HSEsol gives CuAu-ordered AlGaAs2 a unit cell volume of 89.72 Å³, a number of formula units Z of 1 and a volume per atom of 22.43 Å³.
CHGNet 0.3.0 (machine-learned potential) predicts that CoMn in Pmma has a cell volume (4 atoms) of 42.73 Å³.
r2SCAN predicts that SnGe9 in Imm2 has a cell volume (20 atoms) of 479.2 Å³.
r2SCAN gives Cu3Ni2 in Immm a cell volume V (10 atoms) of 110.1 Å³.
r2SCAN predicts that Nb4Ti4Pb3Ba4O24 in P-42m has a unit-cell volume (39 atoms) of 513.6 Å³.
r2SCAN gives V6C3B in R3 a conventional cell volume (hexagonal axes, Z = 3) of 311.9 Å³.
r2SCAN+rVV10 gives Ba2MgCd3Bi4 in P4/nmm a volume of the unit cell of 640.6 Å³ and a number of atoms in the cell of 20.
PBEsol predicts that Au4In3Sb in Cm has a unit cell volume (16 atoms) of 337.7 Å³ and a volume per atom of 21.10 Å³.
PBE predicts that La2NiCuZn2 in Pmc21 has a unit cell volume of 246.4 Å³ and a number of formula units Z of 2.
r2SCAN predicts that ZnAl2 in P-3m1 has a volume of the conventional unit cell of 46.47 Å³ and a number of atoms in the cell of 3.
r2SCAN gives bcc Cu a conventional cell volume (2 atoms) of 22.96 Å³ and a volume per atom of 11.48 Å³.
PBEsol gives InZr2Hf in P4/mmm a volume of the conventional unit cell (Z = 1) of 85.00 Å³ and a volume per atom of 21.25 Å³.
HSE06 gives NiZn5O6 in C2/m a volume of the unit cell (Z = 2) of 231.7 Å³.
PBE predicts that CsCl-type NiSi has a conventional cell volume (2 atoms) of 22.87 Å³.
r2SCAN+D3(BJ) gives TaSn2VSe8 in P2/m a unit cell volume (Z = 1) of 291.0 Å³ and a volume per atom of 24.25 Å³.
PBE gives B6As5N in P31m a cell volume (12 atoms) of 148.3 Å³.
PET-OMat-S (machine-learned potential) predicts that Ag2GeSeTe2 in Cmc2_1 has a cell volume of 726.2 Å³ and a number of atoms in the cell of 24.
EAM (force field) predicts that Cu6AgCo in Pmm2 has a cell volume (8 atoms) of 101.3 Å³ and a volume per atom of 12.66 Å³.
SevenNet-0 (machine-learned potential) gives Ni2Pt3Ru in C2/m a unit-cell volume of 165.9 Å³ and a number of formula units Z of 2.
r2SCAN+rVV10 gives SO in R-3 a cell volume V (hexagonal axes) of 1502 Å³ and a number of atoms in the cell of 72.
r2SCAN predicts that MgNiIr5CdB2 in Cmmm has a unit cell volume of 517.2 Å³, a number of atoms in the cell of 40 and a volume per atom of 12.93 Å³.
PET-MAD-S 1.6 (machine-learned potential) gives orthorhombic MoB a cell volume V (Z = 4) of 82.52 Å³ and a volume per atom of 10.32 Å³.
r2SCAN predicts that AlNaSiO4 in P2_1/m has a volume of the conventional unit cell (Z = 2) of 145.9 Å³ and a volume per atom of 10.42 Å³.
r2SCAN+rVV10 predicts that BiAgS2 in Fd-3m has a unit cell volume of 1405 Å³ and a number of atoms in the cell of 64.
PBEsol gives CsKMnCl4Br2 in I-4m2 a unit cell volume of 506.0 Å³ and a number of formula units Z of 2.
HSE06 gives Y3Ni4Ge4 in Immm a cell volume V (Z = 2) of 365.8 Å³ and a volume per atom of 16.63 Å³.
r2SCAN+U gives La2Cu2O5 in Pnma a volume of the conventional unit cell of 582.8 Å³, a number of atoms in the cell of 36 and a volume per atom of 16.19 Å³.
r2SCAN gives Y7LaO12 in C2/c a cell volume V of 1226 Å³, a number of atoms in the cell of 80 and a volume per atom of 15.33 Å³.
PBEsol predicts that AgYNa2I5Br in P1 has a volume of the unit cell of 365.6 Å³ and a number of atoms in the cell of 10.
r2SCAN+U predicts that NaMgCrF6 in C2 has a volume of the unit cell (Z = 4) of 441.4 Å³.
rVV10 predicts that Mo3ReS4Se2Te2 in P3m1 has a cell volume of 254.1 Å³ and a number of formula units Z of 1.
HSE06 gives SnSiGe2Se8 in C2 a unit cell volume of 704.9 Å³, a number of formula units Z of 2 and a volume per atom of 29.37 Å³.